Calculated properties

formula; space group; system; theory; result
AuOF; #148; n-type carriers; r2SCAN + spin-orbit coupling; "300 K Seebeck coefficient when doped to 1e+18 carriers per cubic centimeter -638 uV/K; 300 K Seebeck coefficient when doped to 1e+19 carriers per cubic centimeter -440 uV/K; 300 K Seebeck coefficient when doped to 1e+20 carriers per cubic centimeter -246 uV/K; 300 K Seebeck coefficient when doped to 1e+21 carriers per cubic centimeter -73 uV/K"
MnFe2Ni5; #65; -; PET-OMat-S (machine-learned potential); mean atomic volume 11.3 Å³/atom